Calculated properties

1. Ca contact to CdTe(001): r2SCAN with HSE06 band edges (remark: this method failed a lab check: a barrier's change between two contacts on one III–V crystal; this method failed a lab check: a barrier's change between two nitrides or other such compounds on Si or Ge) n-type Schottky barrier height -0.370 eV, p-type Schottky barrier height 1.61 eV
2. bixbyite Gd2O3(110) covered by GdFeO3-type SrRuO3(100): r2SCAN+rVV10 with HSE06 band edges (remark: this method failed a lab check: a barrier's change between two metals on one substrate; 4f levels left out) n-type Schottky barrier height 1.63 eV, p-type Schottky barrier height 3.76 eV